orthorhombic ScAgInSn (space group Pmmm), (001) surface, ScSn-terminated, with AgIn beneath by r2SCAN -> electron work function 3.64 eV
K2BaThS4 (space group P2/m) by r²SCAN+rVV10 -> electric field gradient Vzz at Ba 9.26 ×10²¹ V/m², asymmetry parameter η of the Ba EFG tensor 0.86, Ba NQCC (absolute value) 52.9 MHz, highest Ba NQR frequency 29.5 MHz, electric field gradient Vzz at Th 23.0 ×10²¹ V/m², asymmetry parameter η of the Th EFG tensor 0.84
orthorhombic Cu2GeO3 (space group Imm2), p-type carriers by HSE06 + SOC -> peak thermoelectric power factor per relaxation time at 300 K 8.6 ×10¹⁰ W/(m K² s), peak thermoelectric power factor per relaxation time at 600 K 21 ×10¹⁰ W/(m K² s), peak thermoelectric power factor per relaxation time at 900 K 25 ×10¹⁰ W/(m K² s)
orthorhombic As2Se5 (space group Fdd2) by r2SCAN -> n (E ∥ a) 2.651, refractive index nb (E ∥ b) 2.465, nc 2.455 [measured: As2Se5 (amorphous, glass): refractive index 2.653 (at 5000 nm)]
monoclinic Tm2Rh3Ge5 (space group C2/c), (001) surface by r2SCAN -> electron work function 4.32 eV
MgCu2-type YNi2(111)/hexagonal WC(11-20) interface by r²SCAN+rVV10 -> work of separation (WoS) 4.01 J/m², shortest interatomic distance across the interface 2.24 Å, contact potential Vc -1.68 eV
Bi2(SO4)(TeO3)2 (space group C2/c) by HSE06 -> electronic contribution to the dielectric constant 4.00, refractive index n 2.00, birefringence 0.156, normal-incidence reflectivity from ε∞ 0.111, electronic polarizability volume 26.8 Å³ per formula unit
tetragonal Sr2CoO2Br2 (space group I4/mmm) by r²SCAN+U+rVV10 -> energy above hull (E_hull) 0.0 meV atom⁻¹, calculated density 5.22 g cm⁻³
triclinic Gd2MoO3(SeO3)3 (space group P-1) by r2SCAN -> shear modulus G 37.6 GPa, E-modulus 97.2 GPa, Poisson's ratio (μ) 0.29, calculated density 5.73 g cm⁻³, bulk modulus (K) 76.9 GPa, elastic anisotropy index Aᵁ 1.4
monoclinic Y6SnSe3S2 (space group C2/m) by r2SCAN (remark: metallic, and in good metals electrons carry most of the heat) -> Pugh ratio (K/G) 1.70, speed of sound (longitudinal) 5.04 km/s, vt 2.90 km/s, mean sound velocity vm 3.22 km/s, ΘD 331 K, minimum lattice thermal conductivity 0.72 W/(m·K)
cubic CePuAl4 (space group F-43m) by r2SCAN -> D(EF) 0.70 per eV per atom
rhombohedral ZnAlSbTe (space group R3m) by r²SCAN+rVV10 -> K0 54 GPa
tetragonal ZrSnO4 (space group I-4m2) by r2SCAN -> per-atom electron population of the occupied Zr(4d) states 1.7, mean energy of the filled zirconium 4d states measured from the valence band edge -2.65 eV, per-atom electron population of the occupied Sn(5s) states 0.6, mean energy of the filled tin 5s states measured from the valence band edge -5.84 eV, per-atom electron population of the occupied Sn(5p) states 0.9, mean energy of the filled tin 5p states measured from the valence band edge -3.31 eV
Cu3Se2 (space group P-421m), (301) surface by r2SCAN -> surface formation energy 0.40 J/m²
Sc3PtIn2 (space group P-3m1) by r2SCAN -> atomic volume 20.6 Å^3/atom
K3AuO (space group Pm-3m) by r²SCAN + SOC (remark: The undoped crystal's own electrons and holes change the coefficient by 10 μV/K or more up to 10¹⁹ per cm³ at 600 K and up to 10²⁰ at 900 K, and the second set's often at heavier doping and lower temperature too. Those values, of which some even have their sign reversed, hang on the gap, and on giving electrons and holes the same relaxation time. r2SCAN usually makes a gap too narrow. HSE06 gives these bands a gap of 1.39 eV) -> Seebeck coefficient S of the undoped material at 600 K -364 μV K⁻¹, Seebeck coefficient S of the undoped material at 900 K -248 μV K⁻¹